Calculated properties

r2SCAN meta-GGA predicts that BiIn₂Sb (P4̄m2, tetragonal) has a unit-cell volume (4 atoms) of 147.6 Å³.
GGA-PBEsol predicts that Cu₂AgBr₃ (I4̄m2, tetragonal) has a volume of the unit cell (12 atoms) of 285.8 Å³.
r2SCAN meta-GGA predicts that Cd₂GeSe₄ (I4̄2m, tetragonal) has a unit cell volume of 402.0 Å³ and a number of formula units Z of 2.
PET-MAD-S 1.6 (machine-learned potential) predicts that Ag₂Pt₂La (Fmmm, orthorhombic) has a conventional cell volume (20 atoms) of 417.2 Å³.